First-principles data

At the DFT (r2SCAN) level, Pd3PtSr4 (Pmm2, no. 25) shows an unscreened Drude plasma energy of 1.80 eV, a minimum Drude plasma frequency over polarization directions of 1.41 eV, a lowest bulk plasmon energy of 6.47 eV, a −ε1/ε2 at 633 nm of 0.01, a solar absorptance of an opaque sample of 51 % and a VLT (10 nm film) of 39 %.